First-principles data

compound	space group	functional	result
LiZnP	F-43m	r2SCAN	effective hole mass mh* along the direction of largest mass 0.366 m₀; splitting between the top two valence bands at the VBM 0.00 eV
AsPSiZn	Pmm2	r2SCAN	effective hole mass mh* along the direction of largest mass 7.16 m₀; m*_DOS,h 0.75 m₀; splitting between the top two valence bands at the VBM 0.39 eV; smallest energy separation to the next band among states near the valence band maximum 0.29 eV; electron–hole directional contrast 12.6; average effective mass of the heavier carrier 0.30 m₀